First-principles data

## Sr2OS (R-3m)
r²SCAN results
conventional cell volume (hexagonal axes, Z = 3): 264.4 Å³

## Cu2CdSiTe2S2 (Fmm2)
r²SCAN results
conventional cell volume: 745.5 Å³
number of atoms in the cell: 32

## Y2MnO4(AsO4) (I-4m2)
r²SCAN results
conventional cell volume (Z = 2): 313.9 Å³

## Si3C (P63mc)
GFN1-xTB (tight binding) results
conventional cell volume (Z = 2): 130.3 Å³